Simulation summary

At the r2SCAN meta-GGA level, Li2Ga7 (R3m, rhombohedral) shows a conventional cell volume (hexagonal axes, Z = 6) of 1018 Å³.
According to r2SCAN meta-GGA, CrRh5 (Cmmm, orthorhombic) has a conventional cell volume of 163.3 Å³, a number of atoms in the cell of 12 and a volume per atom of 13.61 Å³.
At the r2SCAN meta-GGA level, anti-Ruddlesden–Popper Ca4As2O (I4/mmm) shows a conventional cell volume of 316.4 Å³ and a number of atoms in the cell of 14.
According to r2SCAN+rVV10, C4H8ClN5 (P-1) has a conventional cell volume (Z = 2) of 337.0 Å³.
At the r2SCAN+rVV10 level, Co2Zn3Sb4 (P2_1, monoclinic) shows a conventional cell volume of 1339 Å³ and a number of formula units Z of 8.
According to r2SCAN meta-GGA, CuGaSeTe (P4/mmm, tetragonal) has a conventional cell volume of 81.83 Å³ and a number of atoms in the cell of 4.
At the MACE-MPA-0 (machine-learned potential) level, Ba2PbSnO6 (Fm-3m, cubic) shows a conventional cell volume (Z = 4) of 620.8 Å³ and a volume per atom of 15.52 Å³.
At the r2SCAN meta-GGA level, Sr5As2S2 (P-4m2, tetragonal) shows a conventional cell volume (9 atoms) of 278.6 Å³.
At the r2SCAN meta-GGA level, Cu4Zn2Ge2S4Te3Se (P1, triclinic) shows a conventional cell volume of 350.5 Å³ and a number of formula units Z of 1.
At the r2SCAN+rVV10 level, Ti3ON (Imm2, orthorhombic) shows a conventional cell volume of 111.2 Å³, a number of formula units Z of 2 and a volume per atom of 11.12 Å³.
At the HSE06+D3 level, SnPt3S8 (P2/m) shows a conventional cell volume (12 atoms) of 241.1 Å³ and a volume per atom of 20.09 Å³.
According to r2SCAN meta-GGA, KCa3Dy2Ru6Si6 (P4mm, tetragonal) has a conventional cell volume (18 atoms) of 392.2 Å³ and a volume per atom of 21.79 Å³.
According to PBE+D3(BJ), Nb2WMoS8 (Cm, monoclinic) has a conventional cell volume (24 atoms) of 431.1 Å³.
At the DFT (PBE) level, caesium hexafluorohafnate (P-3m1, trigonal) shows a conventional cell volume (9 atoms) of 189.9 Å³ and a volume per atom of 21.10 Å³.
At the MACE-MPA-0 (machine-learned potential) level, Ga3PAs2 (I-4m2, tetragonal) shows a conventional cell volume (12 atoms) of 272.1 Å³.
According to r2SCAN meta-GGA, SmTh2Al6 (P6/mmm) has a conventional cell volume of 210.5 Å³ and a number of formula units Z of 1.
At the HSE06 hybrid DFT level, Al3H4F5 (C2/c, monoclinic) shows a conventional cell volume of 502.6 Å³, a number of atoms in the cell of 48 and a volume per atom of 10.47 Å³.
According to r2SCAN meta-GGA, Nb2VN3 (Immm, orthorhombic) (remark: doubtful) has a conventional cell volume (12 atoms) of 123.2 Å³.
At the PET-OMat-S (machine-learned potential) level, NaCl-type gallium mononitride shows a conventional cell volume (8 atoms) of 78.15 Å³ and a volume per atom of 9.768 Å³.
According to r2SCAN+D3(BJ), Hf3VTe8 (R-3m, rhombohedral) has a conventional cell volume (hexagonal axes) of 1078 Å³, a number of formula units Z of 3 and a volume per atom of 29.95 Å³.
According to PET-OMAD-S (machine-learned potential), Ti6AuTe2 (P-62m, hexagonal) has a conventional cell volume (9 atoms) of 161.0 Å³.
According to r2SCAN meta-GGA, Sr2GaSnN (P2_1/m, monoclinic) has a conventional cell volume of 256.9 Å³ and a number of formula units Z of 2.
At the MACE-MPA-0 (a learned potential that was trained on PBE), at its own relaxed structure and not DFT's level, K2SiO3 (P21/c) shows a conventional cell volume (Z = 12) of 1281 Å³.
According to DFT (PBEsol), TiMnCoSn (F-43m, cubic) has a conventional cell volume (Z = 4) of 215.1 Å³.
According to DFT (PBEsol), Pt4Ag (C2/m, monoclinic) has a conventional cell volume (Z = 2) of 152.9 Å³.
According to r2SCAN+rVV10, CdThSe3 (Cmcm, orthorhombic) has a conventional cell volume of 510.4 Å³ and a number of formula units Z of 4.
At the r2SCAN meta-GGA level, TiCoGa5 (P4/mbm) shows a conventional cell volume of 427.8 Å³ and a number of atoms in the cell of 28.
At the DFT (PBE) level, K4SbVO6 (P3, trigonal) shows a conventional cell volume of 215.4 Å³ and a number of atoms in the cell of 12.
According to Stillinger-Weber (force field), Cd4SeTe3 (I-42m, tetragonal) has a conventional cell volume of 517.0 Å³ and a number of formula units Z of 2.
According to DFT-LDA, Y2Ga2AlN5 (R3m) has a conventional cell volume (hexagonal axes) of 327.1 Å³, a number of formula units Z of 3 and a volume per atom of 10.90 Å³.
At the r2SCAN meta-GGA level, Pt2TlBi3 (Pm, monoclinic) shows a conventional cell volume (Z = 1) of 160.0 Å³.
According to MS-B86bl, MnIr2Ga (Fm-3m, cubic) has a conventional cell volume of 219.3 Å³ and a number of atoms in the cell of 16.